DFT results

Q: What does r2SCAN+rVV10 give for ordered W0.875Mo0.125Te2 (space group Pm) (remark: without scattering by electrons; metallic, and in good metals electrons carry most of the heat; the lattice part leaves out scattering by electrons, so may be too high)?
A: The κph,a (300 K, r2SCAN BTE) is 14.26 W/m-K, the lattice thermal conductivity along the b axis at room temperature (BTE, r2SCAN) is 11.33 W/m-K, the c-axis κ_lat at room temperature from first-principles Boltzmann transport (r²SCAN) is 0.86 W/m-K, the directionally averaged lattice thermal conductivity κl at room temperature for a monoisotopic composition (Peierls–Boltzmann equation, r2SCAN) is 9.00 W/m-K and the largest eigenvalue of κ_lat (r2SCAN, phonon BTE, T = 300 K) is 14.26 W/m-K.

Q: What does r2SCAN give for CaIrPtGe2 (calcium iridium platinum germanide) (space group P4/nmm)?
A: The unscreened Drude plasma frequency ħω_p is 4.18 eV, the lowest bare plasma energy over all polarisations is 2.80 eV, the position of the lowest plasmon resonance is 14.98 eV, the plasmonic quality factor −ε1/ε2 at 633 nm is 0.28, the solar energy absorption of an opaque layer is 42 % and the luminous transmittance of a 10 nm thick film is 28 %.

Task: estimate the r2SCAN result for CsTlCO3 (space group C2/m).
Answer: average Bader volume of Cs 37.5 Å3, average Bader volume of Tl 35.6 Å3, average Bader volume of C 3.7 Å3 and average Bader volume of O 16.5 Å3

Q: What does r2SCAN+rVV10 give for FeVSe2 (iron vanadium selenide) (space group P-4m2)?
A: The free-carrier plasma frequency is 1.60 eV, the root-mean-square Fermi velocity is 2.01 ×10⁵ m/s, the product of resistivity and mean free path is 51.7 ×10⁻¹⁶ Ω m², the lowest Drude plasma frequency is 0.30 eV, the maximum plasma frequency is 1.94 eV and the ρ0λ along the best axis is 35.6 ×10⁻¹⁶ Ω m².

Task: estimate the r2SCAN result for ordered Ga0.2Al0.8As (space group R3m).
Answer: lowest q = 0 optical phonon frequency ν_opt (minus sign if imaginary) 50.88 cm-1, average κL at room temperature 48.64 W/m-K, lattice thermal conductivity perpendicular to the c axis at room temperature 56.42 W/m-K and isotopically pure lattice thermal conductivity κ_pure at room temperature, averaged over x, y and z 49.08 W/m-K

Q: What does r2SCAN give for Hf2TiAlC (hafnium titanium aluminum carbide) (space group P4/mmm)?
A: The main component Vzz of the EFG tensor at Hf is -54.4 ×10²¹ V/m², the electric field gradient asymmetry η at the hafnium nucleus is 0.00, the Hf quadrupolar coupling constant CQ (absolute value) is 4431 MHz, the highest NQR transition frequency for Hf is 950 MHz, the main component Vzz of the EFG tensor at Ti is -13.8 ×10²¹ V/m² and the electric field gradient asymmetry η at the titanium nucleus is 0.00.

Q: What does r2SCAN+U shifted to the HSE06 gap give for Rb4La3CeO8 (space group R-3m)?
A: The theoretical absorption onset relative to the band gap is 1.12 eV, the optical absorption edge at 10 μm⁻¹ (direct transitions only) is 5.96 eV, the α_dir(589 nm) is 0.00 per μm and the photovoltaic efficiency limit of a 0.5 μm film from direct optical transitions is 4.7 %.

Q: What does r2SCAN give for intermetallic Pt5Zn2Al (space group Pbam)?
A: The width of the hyperbolic frequency range is 0.00 eV and the mean interband ε″ (800–2500 nm) is 47.

Q: What does r2SCAN+rVV10 give for Cs3Fe2S4 (cesium iron sulfide) (space group Pnma)?
A: The maximum integrated spin magnetization within an atomic sphere is 3.36 μ_B and the E(best non-AM order) − E(best AM order) is -3.0 meV per magnetic atom.

Task: estimate the r2SCAN+U result for HfV2O5 (hafnium vanadium oxide) (space group C2/c) (remark: the magnetic order is undecided).
Answer: net magnetic moment μ 0.50 μB/atom

Q: What does r2SCAN give for Au2HgSiS2Se2 (space group Fmm2) (remark: without LO-TO splitting)?
A: The highest Γ-point phonon frequency is 467 cm-1.

Q: What does r2SCAN give for NaFeAs (sodium iron arsenide) (space group P4/nmm) (temperature: 300 K)?
A: The lattice thermal conductivity (kL) is 5.1 W/m-K, the monoisotopic lattice thermal conductivity is 5.1 W/m-K, the κ_lat (grain size 100 nm) is 3.7 W/m-K, the phonon thermal diffusivity Dph is 2.4 mm²/s, the isochoric heat capacity per unit volume is 2.07 MJ/(m³ K) and the heat-capacity-weighted anharmonic linewidth (% of frequency) is 1.1.

Q: What does r2SCAN give for MgAlB14 (space group Imma)?
A: The modulus of elasticity in shear is 200 GPa, the Young's modulus is 454 GPa, the ν is 0.14, the D_calc is 2.73 g cm⁻³, the bulk modulus (K) is 207 GPa and the universal anisotropic index is 0.14.
Experiment gives it a shear modulus of 160 GPa (ultrasonic), a Young's modulus of 396 GPa (orthorhombic, polycrystal, flexure with strain gages), a Poisson's ratio of 0.17 (ultrasonic), a density of 2.6 g/cm³ (nominal composition, metal sites partly occupied) and a bulk modulus of 190 GPa (ultrasonic).

Task: estimate the r2SCAN result for intermetallic SrRuGa3 (space group C2/m).
Answer: distance between nearest gallium atoms 2.42 Å, dNN(Ru–Ga) 2.43 Å and dNN(Sr–Ga) 3.18 Å

Task: estimate the r2SCAN result for Na3MgIr2O6 (sodium magnesium iridium oxide) (space group C2/m).
Answer: enthalpy of formation -1.59 eV/atom

Task: estimate the r2SCAN+rVV10 result for amorphous Se-Ge-P (36 at.% Ge and 11 at.% P, balance Se) (remark: a learned potential made the glass).
Answer: material density 4.275 g cm⁻³, Young's modulus 21.930 GPa, average coordination number 2.814, mean bond length 2.390 Å and formation energy per atom -0.124 eV/atom

Task: estimate the r2SCAN result for BaPd2O4 (barium palladium oxide) (space group I41/a).
Answer: logarithmic volume derivative of the magnetic moment 0.25 and bulk modulus (K) 90.5 GPa

Q: What does r2SCAN shifted to the HSE06 gap give for K2SrBe2F8 (potassium strontium beryllium fluoride) (space group R-3m)?
A: The optical absorption edge at 1 μm⁻¹ (direct transitions only) is 9.78 eV, the theoretical absorption onset relative to the band gap is 0.09 eV, the optical absorption edge at 10 μm⁻¹ (direct transitions only) is 10.35 eV, the α_dir(589 nm) is 0.00 per μm and the photovoltaic efficiency limit of a 0.5 μm film from direct optical transitions is 0.0 %.

Task: estimate the LDA result for a thin film exposing the (100) face of intermetallic YNi2Zn4 (~10 Å thick, indexed on the ordered crystal's axes, outermost Zn replaced by Ag).
Answer: theoretical bandgap 0.00 eV

Q: What does r2SCAN with hybrid band edges give for a film of a-La0.7Si0.3O1.41N0.16 on GaN (remark: a learned potential made the glass)?
A: The valence band offset (barrier for holes) is 0.202 eV.

Task: estimate the HSE06 result for F on S's site in wurtzite-stannite Cu2HgGeS4 (space group Pmn21) (site 4b at 0.23 0.84 0.14).
Answer: (+1/0) level relative to the valence band maximum 1.18 eV and (+1/0) level's depth below the conduction band minimum 0.01 eV

Task: estimate the r2SCAN result for Y2ScS3 (yttrium scandium sulfide) (space group P-3m1) (remark: metallic, and in good metals electrons carry most of the heat).
Answer: bulk/shear modulus ratio 1.98, longitudinal wave speed cL 6.19 km/s, vt 3.40 km/s, average sound velocity 3.79 km/s, characteristic Debye temperature Θ 416 K and glass limit of κ_lat 0.98 W/m-K

Task: estimate the PBEsol result for Rb2K2MgBi2 (space group R-3m) (on the lattice of Rb2K2CdBi2).
Answer: theoretical bandgap 0.22 eV

Q: What does r2SCAN, of the electrons alone, at long wavelengths give for ordered Sr0.5Ca0.5F2 (space group Cmc21)?
A: The linear birefringence is 0.012 and the n is 1.463.